Computed values

r2SCAN+rVV10 gives Mn2O6Zr [P-31m, #162] (remark: not the ground state) a magnetic moment of 6.00 μB per formula unit.
optPBE-vdW predicts that CoGa2Gd [Cmmm, #65] (remark: other calculations of this phase find no net moment) has a net magnetic moment of 7.06 μB/formula unit.
GGA-PBE predicts that AlFeV4 [P4/mcc, #124] has a magnetic moment of 0.00 μB/formula unit.
r²SCAN predicts that Cr2Se4Zr [C2/m, #12] has a net moment of 7.58 μB/formula unit.
r2SCAN+D4 gives Se6Si5 [R-3m, #166] a M_tot per f.u. of 0.00 μ_B.
HSE predicts that RbKCO3 [C2/c] has a net moment per formula unit of 0.00 μB.
r2SCAN+rVV10 gives AuO13P5 [Pc, #7] a magnetic moment of 0.00 μB/formula unit.
HSE gives Y20Hf9N32 [R32] a magnetic moment per formula unit of 0.00 μB.
r2SCAN-L predicts that CrPt6W [P-6m2, #187] (remark: another spin order may be lower) has a total magnetic moment per formula unit of 3.15 μB.
r²SCAN gives UFeSi2 [Pbcm] a total spin moment per formula unit of 0.00 μB.
PBE+U predicts that Eu6Mg23Si [Fm-3m, #225] has a M_tot per f.u. of 0.00 μ_B.
r²SCAN gives SrCuGe [Pnma] a total magnetic moment of 0.00 μB per formula unit.
r²SCAN predicts that SmCuTh2N4 [P-3m1] (remark: 4f moments left out) has a total spin moment of 0.00 μB/formula unit.
r²SCAN predicts that Be11Ga2Pd13 [P4/mmm, #123] has a total spin moment per formula unit of 0.00 μB.
optB86b-vdW gives SnF4 [I4/mmm] a total magnetic moment of 0.00 μB per formula unit.
r²SCAN gives Au3Cu4 [Immm, #71] a net moment of 0.00 μB/formula unit.
r2SCAN+D4 gives H4NP [P-1, #2] a M_tot per f.u. of 0.00 μ_B.
r²SCAN gives Fe5Sn2Si [Cmmm] (remark: not the ground state; doubtful: it relaxed to a cell whose proportions differ from the given one's by over 8%) a magnetic moment of 9.65 μB/formula unit.
r²SCAN predicts that In2LaZr [Pmmm, #47] has a magnetic moment of 0.30 μB/formula unit.
r2SCAN+rVV10 predicts that Cl2Fe2O4Sr3 [I4/mmm, #139] (remark: other calculations of this phase find no net moment) has a magnetic moment of 7.56 μB/formula unit.
r²SCAN gives Dy2GaSi [Amm2, #38] (remark: 4f moments left out; the magnetic order is undecided) a total spin moment of 0.00 μB/formula unit.
RPBE predicts that B2 NiTi [Pm-3m, #221] has a total magnetic moment of 0.00 μB/formula unit.
r²SCAN predicts that SSeW [Cm, #8] has a net moment per formula unit of 0.00 μB.
r2SCAN+rVV10 gives AgBaSb [P6_3/mmc, #194] a total magnetic moment of 0.00 μB per formula unit.
GGA-PBE predicts that CoRu3 [Cmmm, #65] (remark: other calculations of this phase find no net moment) has a magnetic moment of 3.17 μB per formula unit.
r2SCAN+rVV10 predicts that LaO6RhTe [P-31c, #163] has a magnetic moment of 0.00 μB per formula unit.
r²SCAN gives B2Ir3Pa [P6/mmm, #191] (remark: the magnetic order is undecided) a magnetic moment of 0.88 μB/formula unit.
r²SCAN gives CrO2Sr [P4/mmm, #123] (remark: not the ground state) a net magnetic moment of 3.97 μB per formula unit.
r2SCAN+U predicts that Cu2F9Rb3Zn [C2, #5] has a magnetic moment per formula unit of 0.00 μB.
r²SCAN gives NaNb8O14 [Pbam, #55] (remark: the magnetic order is undecided) a total magnetic moment of 1.00 μB per formula unit.
r2SCAN+rVV10 predicts that AsO2 [Pnma, #62] has a total spin moment of 0.00 μB per formula unit.
r²SCAN predicts that Au4Ge4Sr3 [Immm, #71] has a magnetic moment per formula unit of 0.00 μB.